r²SCAN with HSE06 band edges gives V$_\text{Li}$ in Pb$_3$Li$_{14}$Rb$_2$O$_{14}$ (#71) (Wyckoff 16o, x = 0.23, y = 0.34, z = 0.13) (remark: further charges may be stable) an emission bandwidth at 300 K for electron capture by a center of charge 0 of 0.65 eV.

DFT (r2SCAN) predicts that BaCr2P2 (I4/mmm) has a formation energy from the elements of -0.84 eV/atom.

DFT (r2SCAN) gives Si substituting for Ga in In2GaTe3 (P-3m1) (1 in 4) a DOS within ~0.4 eV of E$_F$ of 0.420 states/eV per atom.

DFT (r2SCAN) predicts that v$_\text{C}$[0] in V$_2$Zr$_2$C$_3$ (#12) (2a position, fractional coordinates 0, 0, 0, carbon-rich environment) has an energy of formation with atoms fixed at their unrelaxed positions of 2.53 eV and a net magnetic moment change Δμ of 0.0 μB.

DFT (r2SCAN) gives GaPd$_7$P$_2$Te$_2$ (#139) a V/N of 18.1 Å³/atom.

hybrid DFT (HSE06) predicts that the W$_2$AgYO$_8$ (110) surface (#12) (O-terminated, with O and YAgO$_2$ beneath, from the bulk band edges) has an E$_{vac}$ − E$_{CBM}$ of 2.94 eV.

HSE06+D3(BJ) predicts that ordered MoS$_{1.5}$Te$_{0.25}$Se$_{0.25}$ (#6) has a calculated band gap of 0.87 eV.

DFT (r2SCAN) predicts that In$_2$Mg$_5$Ba (#71) has a V/N of 27.8 Å³/atom.

r²SCAN + SOC gives electrons as charge carriers in ZrMg$_6$O$_8$ (#225) a max. power factor/τ (Seebeck magnitude ≥ 100 μV/K, T = 300 K) of 2.5 ×10¹⁰ W/(m K² s).

DFT (r2SCAN) predicts that BiSrBaSbO$_6$ (#146) has a highest longitudinal-optic (LO) polar mode frequency of 681 cm^-1.

DFT (r2SCAN) gives tetragonal BaTiO3 (P4mm) (remark: doubtful) a hole effective mass (harmonic mean over directions) of 1.232 m_e.

DFT (LDA) predicts that C2H4N2S2 (P21/c) (at 3 GPa) (remark: doubtful) has a hole effective mass (harmonic mean over directions) of 2.185 m_e.

DFT (r2SCAN) gives ZnAgPt$_2$ (#123) a formation energy from the elements of -0.34 eV/atom.

DFT (r2SCAN) predicts that Ga$_3$Cu$_4$Sr$_2$Ge (#115) has a Cu–Ga nearest-neighbor distance of 2.46 Å, a Cu–Ge nearest-neighbor distance of 2.52 Å and a Sr–Cu nearest-neighbor distance of 3.28 Å.

r²SCAN+rVV10 with HSE06 band edges predicts that the rhombohedral MgAl$_2$Se$_4$(0001)/TiO$_2$(110) [P4$_2$/mnm] heterojunction has a ΔE$_v$ (MgAl$_2$Se$_4$ relative to TiO$_2$) of 2.34 eV and a ΔE$_c$ (MgAl$_2$Se$_4$ relative to TiO$_2$) of 0.925 eV.

DFT (r2SCAN) predicts that ZnCa$_4$ (#139) has a Ca–Zn nearest-neighbor distance of 3.19 Å and a Ca–Ca nearest-neighbor distance of 3.50 Å.